DFT results

PET-OMat-S (machine-learned potential) run on CoVO3 (space group Cmcm) (remark: without LO-TO splitting) finished: highest-frequency Γ mode without LO–TO splitting = 928 cm⁻¹
LDA run on Pb2HfNbO6 (space group Fm-3m) (remark: without LO-TO splitting) finished: highest-frequency Γ mode without LO–TO splitting = 830 cm⁻¹
LDA run on AgCuZnGeS4 (space group I-4) (remark: without LO-TO splitting) finished: highest-frequency Γ mode without LO–TO splitting = 369 cm⁻¹
r²SCAN+rVV10 run on Ag2TeSe2S (space group Cmc21) (remark: has imaginary modes; without LO-TO splitting) finished: highest-frequency Γ mode without LO–TO splitting = 319 cm⁻¹
r2SCAN run on BeCdSn2As4 (space group I-4) (remark: without LO-TO splitting) finished: highest-frequency Γ mode without LO–TO splitting = 473 cm⁻¹
PBEsol+U run on BaSrCoF6 (space group P-31c) (remark: without LO-TO splitting) finished: highest-frequency Γ mode without LO–TO splitting = 414 cm⁻¹
MACE-MPA-0 (machine-learned potential) run on Pt2AuZn3 (space group P4/mmm), 4.5 GPa (remark: without LO-TO splitting) finished: highest-frequency Γ mode without LO–TO splitting = 194 cm⁻¹
PBE0+SOC run on LiInTe2 (lithium indium telluride) (space group P-3m1), 6 GPa (remark: without LO-TO splitting) finished: highest-frequency Γ mode without LO–TO splitting = 304 cm⁻¹